Simulation summary

formula	symmetry	theory	bandgap pressure coefficient αP [meV/GPa]	calculated dE_g/d ln V [eV]	calculated derivative of the smallest direct gap with respect to ln V [eV]	fractional change in magnetic moment per fractional change in volume	inverse volume compressibility [GPa]
MnBa5N5	#12	DFT (r2SCAN)	-10.0	0.35	0.65	0.17	35.2